crystal & space group & functional & remark & result \\
\hline
MnNi₆Ga & P4/mmm & DFT (r2SCAN) & metallic, and in good metals electrons carry most of the heat & bulk over shear modulus 2.10; longitudinal sound speed 5.96 km/s; transverse sound speed 3.22 km/s; mean sound speed 3.59 km/s; Debye temperature 479 K; minimum lattice thermal conductivity 1.4 W/(m K) \\
calcite-type GaBO3 & R-3c & DFT (r2SCAN) & - & mean phonon frequency (Ga) 229 cm-1; mean phonon frequency (B) 912 cm-1; mean phonon frequency (O) 556 cm-1 \\
Sc3CS2 & C2/m & DFT (r2SCAN) & - & shear modulus 88.5 GPa; Young's modulus 213 GPa; Poisson ratio 0.20; density 3.64 g/cm³; hydrostatic bulk modulus 120 GPa; universal anisotropy index 0.13 \\
ScGa₁₅S₁₆ & P3m1 & HSE06+D3 & - & calculated band gap with spin-orbit coupling 1.96 eV; density 3.93 g/cm³; energy above competing phases 73 meV/atom \\